Computed values

With r2SCAN+rVV10, we obtain for TlMn3S6 in P-3m1, no. 164 a cell volume per atom of 19.0 Å3/atom. With HSE06 + spin-orbit coupling, we obtain for the InSb0.875As0.125/InSb heterojunction, strained to InSb0.875As0.125 (110) (remark: a layer has next to no gap) an electron barrier from InSb0.875As0.125 into InSb of 0.219 eV, a hole barrier from InSb0.875As0.125 into InSb of -0.0898 eV, a calculated bandgap of InSb0.875As0.125 of -0.0193 eV and a calculated bandgap of InSb of 0.110 eV. With r2SCAN meta-GGA, we obtain for Ni7Cu in Fm-3m, no. 225 a Ni 3d partial density of states at the Fermi level per eV per Ni atom of 1.11 and a Cu 3d partial density of states at the Fermi level per eV per Cu atom of 0.39. With r2SCAN+U, we obtain for RbHg2FeF8 in P-1, no. 2 a total magnetic moment per atom of 0.00 μ_B/atom. Calculations on RbZn4As2P in P4/mmm, no. 123 with r2SCAN meta-GGA yield an energy separation ΔE to the next valence band of 0.00 eV. Calculations on ordered Hf0.75Zr0.25Fe in P4/mmm, no. 123 with r2SCAN meta-GGA yield a minimum Hf–Fe interatomic distance of 2.72 Å and a minimum Zr–Fe interatomic distance of 2.74 Å. With r2SCAN meta-GGA, we obtain for perovskite CaNbO3 an electric field gradient Vzz at Ca of -1.89 ×10²¹ V/m², an EFG asymmetry parameter η at the Ca site of 0.35, a modulus of the calcium nuclear quadrupole coupling e²Qq/h of 1.87 MHz, a highest zero-field quadrupole resonance frequency of the Ca nuclei of 0.395 MHz, an electric field gradient Vzz at Nb of -2.70 ×10²¹ V/m² and an EFG asymmetry parameter η at the Nb site of 0.27. Calculations on the (010) surface of Y3Ir in Pnma (9.2 Å film) with HSE06 hybrid DFT yield a vacuum work function of 2.84 eV.